{"formula": "Ge₂AsS₂", "sg": "C2/m", "xc": "vdW-DF-cx", "unit-cell volume (Z = 4) [Å³]": 436.4}
{"formula": "C8H10Br2Cl4N6O2Pd", "sg": "P-1", "xc": "r2SCAN+rVV10", "unit-cell volume (Z = 1) [Å³]": 433.9}
{"formula": "CrNb₃C₄", "sg": "Pm3̄m", "xc": "LDA", "unit-cell volume (Z = 1) [Å³]": 82.84}
{"formula": "ZrSc₂Ba₃S₉", "sg": "P3̄m1", "xc": "r2SCAN", "unit-cell volume [Å³]": 377.8, "number of formula units Z": 1}
{"formula": "Pd₄Fe₁₂N₃", "sg": "Pmm2", "xc": "r2SCAN", "unit-cell volume (Z = 1) [Å³]": 223.2}
{"formula": "ScAuO₂", "sg": "P6₃/mmc", "xc": "r2SCAN", "unit-cell volume [Å³]": 110.4, "number of formula units Z": 2, "volume per atom [Å³]": 13.80}
{"formula": "AuBiAs", "sg": "P213", "xc": "WC", "unit-cell volume [Å³]": 289.8, "number of formula units Z": 4}
{"formula": "ScSbS₃", "sg": "Pnma", "xc": "r2SCANh", "unit-cell volume [Å³]": 443.8, "number of formula units Z": 4}
{"formula": "In₂Mg₂Te₂Se₃", "sg": "P3̄m1", "xc": "r2SCAN+rVV10", "unit-cell volume [Å³]": 254.5, "number of formula units Z": 1, "volume per atom [Å³]": 28.28}
{"formula": "In₄P₂AsSb", "sg": "I4̄", "xc": "HSE06", "unit-cell volume [Å³]": 455.2, "number of formula units Z": 2}
{"formula": "Y8NiCu2", "sg": "C2/m", "xc": "r2SCAN", "unit-cell volume (Z = 2) [Å³]": 567.6}
{"formula": "MoWO₆", "sg": "Cmmm", "xc": "r2SCAN", "unit-cell volume [Å³]": 715.3, "number of formula units Z": 6}
{"formula": "PtTiSi₂", "sg": "Pm", "xc": "PET-OMAD-S (machine-learned potential)", "unit-cell volume [Å³]": 242.2, "number of atoms in the cell": 16}
{"formula": "alpha-AuSe", "sg": "C2/m", "xc": "r2SCAN+rVV10", "unit-cell volume (Z = 8) [Å³]": 375.8}
{"formula": "In₄PAs₂Sb", "sg": "R3m", "xc": "GFN1-xTB (tight binding)", "unit-cell volume (hexagonal axes) [Å³]": 699.7, "number of formula units Z": 3, "volume per atom [Å³]": 29.15}
{"formula": "Al₃Ru₂", "sg": "I4/mmm", "xc": "HSEsol", "unit-cell volume (10 atoms) [Å³]": 131.9}